Computed values

1. BiK$_{3}$O$_{4}$ (#2): r2SCAN meta-GGA density 4.28 g/cm³, energy above competing phases -43 meV/atom, cohesive energy 3.46 eV/atom
2. In$_{2}$YbSe$_{4}$ (#66): r²SCAN+rVV10 bulk modulus 40 GPa